- a-O-Sc (40 at.% Sc, balance O), C at an interstitial site, site average: HSE (remark: this method failed its lab check; a learned potential made the glass) charge-state transition level (4+/3+) referenced to the VBM 3.71 eV, charge-state transition level (4+/3+) under the CBM 1.78 eV, charge-state transition level (3+/2+) referenced to the VBM 2.23 eV, charge-state transition level (3+/2+) under the CBM 3.25 eV, charge-state transition level (2+/+) referenced to the VBM 3.72 eV, charge-state transition level (2+/+) under the CBM 1.76 eV
- orthorhombic ordered Sr<sub>0.75</sub>Ca<sub>0.25</sub>O (Cmmm), F incorporated on the O sublattice, Wyckoff site 4i, x = 0, y = 0.26, z = 0: r2SCAN with HSE06 band edges charge-state transition level (+/0) referenced to the VBM 4.79 eV, charge-state transition level (+/0) under the CBM 0.02 eV
- monoclinic Cu<sub>2</sub>P<sub>7</sub> (C2/m), C incorporated on the P sublattice, Wyckoff position 8j (0.12, 0.34, 0.17): HSE charge-state transition level (0/-) referenced to the VBM 0.04 eV, charge-state transition level (0/-) under the CBM 1.24 eV
- monoclinic InGa<sub>2</sub>As<sub>3</sub> (Cc), O incorporated on the As sublattice, Wyck. 4a, frac. coords. 0.36 0.41 0.11: r2SCAN+rVV10 with HSE06 band edges charge-state transition level (+/-) referenced to the VBM 0.66 eV, charge-state transition level (+/-) under the CBM 0.35 eV
- LiNbO3-type MgTiO3 (R3c), Gd on Mg's site: r2SCAN with HSE06 band edges (remark: further charges may be stable; 4f levels left out) charge-state transition level (+/0) referenced to the VBM 4.44 eV, charge-state transition level (+/0) under the CBM 0.67 eV
- zinc-blende InP (F-43m), Ga on P's site: HSE (remark: Ga_P(+1) can rearrange into a lower defect) charge-state transition level (4+/+) referenced to the VBM 0.06 eV, charge-state transition level (4+/+) under the CBM 1.29 eV, charge-state transition level (+/0) referenced to the VBM 0.53 eV, charge-state transition level (+/0) under the CBM 0.83 eV
- a-Si<sub>3</sub>N<sub>4</sub>, S incorporated on the N site, site average: HSE (remark: this method failed its lab check in oxides; a learned potential made the glass) charge-state transition level (0/-) referenced to the VBM 2.92 eV, charge-state transition level (0/-) under the CBM 1.29 eV, charge-state transition level (+/-) referenced to the VBM 2.72 eV, charge-state transition level (+/-) under the CBM 1.48 eV
- half-Heusler YPdBi (F-43m), H at an interstitial site: r2SCAN with HSE06 band edges charge-state transition level (0/-) referenced to the VBM 0.01 eV, charge-state transition level (0/-) under the CBM 0.30 eV
- Cu2MgSnSe4 (I-4), Sb on Sn's site: r2SCAN with HSE06 band edges charge-state transition level (+/0) referenced to the VBM 0.61 eV, charge-state transition level (+/0) under the CBM 0.36 eV
- La2CuGaSe5 (Cmc21), N on Se's site, site 4a at 0 0.29 0.03: HSE charge-state transition level (0/-) referenced to the VBM 0.53 eV, charge-state transition level (0/-) under the CBM 0.87 eV
- rhombohedral In<sub>2</sub>S<sub>3</sub> (R-3c), native S interstitial: r2SCAN with HSE06 band edges (remark: further charges may be stable) charge-state transition level (4+/3+) referenced to the VBM 0.57 eV, charge-state transition level (4+/3+) under the CBM 0.83 eV, charge-state transition level (3+/2+) referenced to the VBM 0.61 eV, charge-state transition level (3+/2+) under the CBM 0.78 eV, charge-state transition level (2+/0) referenced to the VBM 1.07 eV, charge-state transition level (2+/0) under the CBM 0.32 eV
- tetragonal SrAu<sub>2</sub>S<sub>2</sub> (I4<sub>1</sub>/amd), native Au interstitial: r2SCAN+rVV10 with HSE06 band edges charge-state transition level (2-/3-) referenced to the VBM 2.40 eV, charge-state transition level (2-/3-) under the CBM 0.03 eV